DFT results

Rb3KTl2Cl6 (C2/m)
functional: r²SCAN+rVV10
density of states effective mass for electrons: 0.64 m0
electron effective density of states (Nc) at 300 K: 1.3e+19 cm⁻³
ΔE to next CB: 0.90 eV
hole effective mass m_p*: 7.1 m0
density of states effective mass of holes: 10 m0
N_V (300 K): 8.2e+20 cm⁻³

SbSCl9 (C2/m)
functional: r²SCAN+rVV10
density of states effective mass for electrons: 0.80 m0
electron effective density of states (Nc) at 300 K: 1.8e+19 cm⁻³
ΔE to next CB: 0.37 eV
hole effective mass m_p*: 4.5 m0
density of states effective mass of holes: 5.4 m0
N_V (300 K): 3.1e+20 cm⁻³

BaAsF5 (P-1)
functional: r²SCAN
density of states effective mass for electrons: 4.3 m0
electron effective density of states (Nc) at 300 K: 2.3e+20 cm⁻³
ΔE to next CB: 0.04 eV
hole effective mass m_p*: 11 m0
density of states effective mass of holes: 13 m0
N_V (300 K): 1.2e+21 cm⁻³

Ba2MgBi2 (Ibam)
functional: r²SCAN+rVV10
density of states effective mass for electrons: 0.53 m0
electron effective density of states (Nc) at 300 K: 9.8e+18 cm⁻³
ΔE to next CB: 0.03 eV
hole effective mass m_p*: 0.49 m0
density of states effective mass of holes: 0.70 m0
N_V (300 K): 1.5e+19 cm⁻³

monoclinic Sr3Sc2Bi4 (C2/m)
functional: r²SCAN+rVV10
density of states effective mass for electrons: 5.0 m0
electron effective density of states (Nc) at 300 K: 2.8e+20 cm⁻³
ΔE to next CB: 0.13 eV
hole effective mass m_p*: 1.4 m0
density of states effective mass of holes: 2.4 m0
N_V (300 K): 9.6e+19 cm⁻³

rhombohedral Sc2Te3 (R-3m)
functional: r²SCAN+rVV10
density of states effective mass for electrons: 1.6 m0
electron effective density of states (Nc) at 300 K: 5.1e+19 cm⁻³
ΔE to next CB: 0.70 eV
hole effective mass m_p*: 0.46 m0
density of states effective mass of holes: 1.4 m0
N_V (300 K): 4.2e+19 cm⁻³

triclinic (H3O)BF4 (P-1)
functional: r²SCAN+rVV10
density of states effective mass for electrons: 0.61 m0
electron effective density of states (Nc) at 300 K: 1.2e+19 cm⁻³
ΔE to next CB: 2.97 eV
hole effective mass m_p*: 14 m0
density of states effective mass of holes: 18 m0
N_V (300 K): 2e+21 cm⁻³

orthorhombic AgInHfS3 (Cmcm)
functional: r²SCAN
density of states effective mass for electrons: 3.0 m0
electron effective density of states (Nc) at 300 K: 1.3e+20 cm⁻³
ΔE to next CB: 0.00 eV
hole effective mass m_p*: 0.47 m0
density of states effective mass of holes: 1.3 m0
N_V (300 K): 3.7e+19 cm⁻³

monoclinic BiZnF5 (C2/c)
functional: r²SCAN
density of states effective mass for electrons: 1.2 m0
electron effective density of states (Nc) at 300 K: 3.3e+19 cm⁻³
ΔE to next CB: 0.85 eV
hole effective mass m_p*: 1.3 m0
density of states effective mass of holes: 4.6 m0
N_V (300 K): 2.5e+20 cm⁻³

Li3Y3PaS8 (R-3m)
functional: r²SCAN
density of states effective mass for electrons: 0.50 m0
electron effective density of states (Nc) at 300 K: 8.9e+18 cm⁻³
ΔE to next CB (same spin): 0.04 eV
E_CBM(opposite spin) − E_CBM: 0.09 eV
hole effective mass m_p*: 32 m0
density of states effective mass of holes: 8.8 m0

triclinic NiGa(BO3)2 (P-1)
functional: r²SCAN+U
density of states effective mass for electrons: 4.5 m0
electron effective density of states (Nc) at 300 K: 2.4e+20 cm⁻³
ΔE to next CB (same spin): 2.04 eV
hole effective mass m_p*: 3.0 m0
density of states effective mass of holes: 5.7 m0
N_V (300 K): 3.4e+20 cm⁻³

monoclinic MgTiW(PO4)3 (Cc)
functional: r²SCAN+U
density of states effective mass for electrons: 7.8 m0
electron effective density of states (Nc) at 300 K: 5.5e+20 cm⁻³
ΔE to next CB (same spin): 0.00 eV
E_CBM(opposite spin) − E_CBM: 0.84 eV
hole effective mass m_p*: 44 m0
density of states effective mass of holes: 12 m0

cubic Rb2NiSnF6 (Fm-3m)
functional: r²SCAN+U
density of states effective mass for electrons: 7.7 m0
electron effective density of states (Nc) at 300 K: 5.4e+20 cm⁻³
ΔE to next CB (same spin): 0.00 eV
hole effective mass m_p*: 1.5 m0
density of states effective mass of holes: 2.9 m0
N_V (300 K): 1.2e+20 cm⁻³

trigonal Ba3CaGe2O6 (P-3m1)
functional: r²SCAN
density of states effective mass for electrons: 2.0 m0
electron effective density of states (Nc) at 300 K: 6.9e+19 cm⁻³
ΔE to next CB: 0.00 eV
hole effective mass m_p*: 1.1 m0
density of states effective mass of holes: 1.2 m0
N_V (300 K): 3.2e+19 cm⁻³

orthorhombic NaYPaS4 (Imma)
functional: r²SCAN+rVV10
density of states effective mass for electrons: 1.0 m0
electron effective density of states (Nc) at 300 K: 2.5e+19 cm⁻³
ΔE to next CB (same spin): 0.00 eV
E_CBM(opposite spin) − E_CBM: 0.18 eV
hole effective mass m_p*: 19 m0
density of states effective mass of holes: 7.8 m0

cubic Tl2ThTeO6 (Fm-3m)
functional: r²SCAN
density of states effective mass for electrons: 0.94 m0
electron effective density of states (Nc) at 300 K: 2.3e+19 cm⁻³
ΔE to next CB: 1.21 eV
hole effective mass m_p*: 0.66 m0
density of states effective mass of holes: 1.9 m0
N_V (300 K): 6.5e+19 cm⁻³

monoclinic Pr2NiZrO6 (P2_1/c)
functional: r²SCAN+U
density of states effective mass for electrons: 5.0 m0
electron effective density of states (Nc) at 300 K: 2.8e+20 cm⁻³
ΔE to next CB (same spin): 0.00 eV
hole effective mass m_p*: 11 m0
density of states effective mass of holes: 16 m0
N_V (300 K): 1.6e+21 cm⁻³

tetragonal Cs2CaYbBi2 (P-4m2)
functional: r²SCAN+rVV10
density of states effective mass for electrons: 0.36 m0
electron effective density of states (Nc) at 300 K: 5.4e+18 cm⁻³
ΔE to next CB: 0.21 eV
splitting of the top two valence bands: 0.00 eV

trigonal TlS2O6F2 (P-3)
functional: r²SCAN+rVV10
density of states effective mass for electrons: 14 m0
electron effective density of states (Nc) at 300 K: 1.3e+21 cm⁻³
ΔE to next CB (same spin): 4.70 eV
hole effective mass m_p*: 12 m0
density of states effective mass of holes: 15 m0
N_V (300 K): 1.5e+21 cm⁻³

orthorhombic Pb2CdUO8 (Cmmm)
functional: r²SCAN
density of states effective mass for electrons: 3.5 m0
electron effective density of states (Nc) at 300 K: 1.6e+20 cm⁻³
ΔE to next CB: 0.36 eV
hole effective mass m_p*: 1.7 m0
density of states effective mass of holes: 1.8 m0
N_V (300 K): 5.9e+19 cm⁻³

tetragonal InHfRuO6 (P4_2nm)
functional: r²SCAN
density of states effective mass for electrons: 1.5 m0
electron effective density of states (Nc) at 300 K: 4.6e+19 cm⁻³
ΔE to next CB (same spin): 0.41 eV
hole effective mass m_p*: 3.6 m0
density of states effective mass of holes: 7.9 m0
N_V (300 K): 5.5e+20 cm⁻³

orthorhombic K3CrH7 (Fmm2)
functional: r²SCAN
density of states effective mass for electrons: 1.7 m0
electron effective density of states (Nc) at 300 K: 5.4e+19 cm⁻³
ΔE to next CB (same spin): 0.32 eV
density of states effective mass of holes: 31 m0
N_V (300 K): 4.4e+21 cm⁻³
energy separation to the next valence band of the same spin: 0.00 eV

tetragonal Li5NiOF5 (P4/mmm)
functional: r²SCAN+U
density of states effective mass for electrons: 11 m0
electron effective density of states (Nc) at 300 K: 9.6e+20 cm⁻³
ΔE to next CB (same spin): 0.16 eV
hole effective mass m_p*: 0.85 m0
density of states effective mass of holes: 1.6 m0
N_V (300 K): 5e+19 cm⁻³

triclinic C30H22Br8Cd2N4O12 (P-1)
functional: r²SCAN+rVV10
density of states effective mass for electrons: 3.3 m0
electron effective density of states (Nc) at 300 K: 1.5e+20 cm⁻³
ΔE to next CB: 0.04 eV
hole effective mass m_p*: 4.5 m0
density of states effective mass of holes: 4.9 m0
N_V (300 K): 2.7e+20 cm⁻³

α-eucryptite (LiAlSiO4)
functional: r²SCAN
density of states effective mass for electrons: 0.50 m0
electron effective density of states (Nc) at 300 K: 8.8e+18 cm⁻³
ΔE to next CB: 2.40 eV
hole effective mass m_p*: 5.9 m0
density of states effective mass of holes: 6.4 m0
N_V (300 K): 4e+20 cm⁻³

monoclinic Fe(NH3)2C2O4 (C2/c)
functional: r²SCAN+U+rVV10
density of states effective mass for electrons: 8.5 m0
electron effective density of states (Nc) at 300 K: 6.2e+20 cm⁻³
ΔE to next CB (same spin): 0.20 eV
density of states effective mass of holes: 35 m0
N_V (300 K): 5.3e+21 cm⁻³
energy separation to the next valence band of the same spin: 1.00 eV

orthorhombic SrGa2Te2Se2 (Cccm)
functional: r²SCAN+rVV10
density of states effective mass for electrons: 0.34 m0
electron effective density of states (Nc) at 300 K: 4.9e+18 cm⁻³
ΔE to next CB: 1.28 eV
hole effective mass m_p*: 0.68 m0
density of states effective mass of holes: 1.3 m0
N_V (300 K): 3.6e+19 cm⁻³

orthorhombic Na2LiTlBr4 (Cmcm)
functional: r²SCAN+rVV10
density of states effective mass for electrons: 2.1 m0
electron effective density of states (Nc) at 300 K: 7.4e+19 cm⁻³
ΔE to next CB: 0.00 eV
hole effective mass m_p*: 3.1 m0
density of states effective mass of holes: 5.8 m0
N_V (300 K): 3.5e+20 cm⁻³

Tl2NiCl5 (P4/mmm)
functional: r²SCAN+U+rVV10
density of states effective mass for electrons: 4.9 m0
electron effective density of states (Nc) at 300 K: 2.8e+20 cm⁻³
ΔE to next CB (same spin): 1.65 eV
hole effective mass m_p*: 1.5 m0
density of states effective mass of holes: 4.5 m0
N_V (300 K): 2.4e+20 cm⁻³

thortveitite-type Lu2Si2O7
functional: r²SCAN
density of states effective mass for electrons: 0.49 m0
electron effective density of states (Nc) at 300 K: 8.5e+18 cm⁻³
ΔE to next CB: 1.51 eV
hole effective mass m_p*: 3.7 m0
density of states effective mass of holes: 4.7 m0
N_V (300 K): 2.6e+20 cm⁻³

trigonal Cs2NdHoO4 (P-3m1)
functional: r²SCAN
density of states effective mass for electrons: 1.2 m0
electron effective density of states (Nc) at 300 K: 3.3e+19 cm⁻³
ΔE to next CB: 0.41 eV

monoclinic Cs3ScPu2Te6 (C2/m)
functional: r²SCAN+rVV10
density of states effective mass for electrons: 11 m0
electron effective density of states (Nc) at 300 K: 9.6e+20 cm⁻³
ΔE to next CB (same spin): 0.00 eV
hole effective mass m_p*: 0.72 m0
density of states effective mass of holes: 0.99 m0
N_V (300 K): 2.5e+19 cm⁻³